Calculated properties

Sr2La4Mg2RuO12 [P4/nmm] | DFT (r2SCAN) | energy above hull: 42 meV/atom | cohesive energy: 6.07 eV/atom | states at Fermi level: 0.07 per eV per atom | unenhanced Sommerfeld coefficient: 3.4 mJ/(mol K²) | density: 6.24 g/cm³
Y$_{3}$Ga$_{2}$Sn$_{2}$ [No. 71] | DFT (r2SCAN) | energy above hull: 55 meV/atom | cohesive energy: 4.27 eV/atom | states at Fermi level: 0.57 per eV per atom | unenhanced Sommerfeld coefficient: 9.45 mJ/(mol K²) | density: 6.15 g/cm³ | formation energy with spin-orbit coupling: -0.765 eV/atom
CaAg5Zn2 [Immm] | DFT (r2SCAN) | energy above hull: 76 meV/atom | cohesive energy: 2.52 eV/atom | states at Fermi level: 0.33 per eV per atom | unenhanced Sommerfeld coefficient: 6.24 mJ/(mol K²) | density: 7.66 g/cm³
Ti$_{4}$GeSi$_{7}$ [No. 24] | DFT (r2SCAN) | energy above hull: 45 meV/atom | cohesive energy: 5.11 eV/atom | states at Fermi level: 0.36 per eV per atom | unenhanced Sommerfeld coefficient: 10.2 mJ/(mol K²) | density: 4.49 g/cm³